Calculated properties

Q: What does r2SCAN give for FeCoPt (P63/mmc)?
A: The reflectance (450 nm) is 64 %, the reflectance (550 nm) is 65 %, the reflectance (633 nm) is 63 % and the reflectance (650 nm) is 63 %.

Task: estimate the r2SCAN result for monoclinic FeRuSb4 (P2/m).
Answer: sizes of spin moments (with spin-orbit coupling, Fe) 1.68 μB